Computed values

hexagonal Mo₂P₃ (space group P6̄m2, hexagonal) (+2.25% (0001) biaxial strain, out-of-plane dimension fixed) was studied in PET-MAD-S 1.6 (machine-learned potential), where its lowest ω_opt(Γ) (< 0 if imaginary) equals 145.1 cm-1.